Within vdW-DF2, YCu2O4 in I41/a is found to have a magnetic moment of 0.13 Bohr magnetons per atom.

orthorhombic Ga<sub>2</sub>Cu<sub>5</sub>Pd in Pbam, #55 was studied in DFT (r2SCAN), where its ρλ product along the least favorable axis equals 10.1 ×10⁻¹⁶ Ω m².

triclinic AuBaI<sub>6</sub> in P-1, #2 was studied in r²SCAN+rVV10, where its 5d-projected local density of states at the Fermi level per eV per barium atom equals 0.021, its 5d-projected local density of states at the Fermi level per eV per gold atom equals 0.13 and its 5p-projected local density of states at the Fermi level per eV per iodine atom equals 0.15.

Y4C2SeS in R3m (2 + 2 superlattice) was studied in hybrid DFT (HSE06), where its calculated density equals 5.221 g/cm³, its average nearest-neighbour interatomic distance equals 2.607 Å, its lattice parameter a equals 3.693 Å, its unit-cell edge length c equals 79.26 Å, its mean separation ⟨d⟩ between sulfur and its 6 closest neighbors equals 2.859 Å and its mean separation ⟨d⟩ between selenium and its 6 closest neighbors equals 2.936 Å.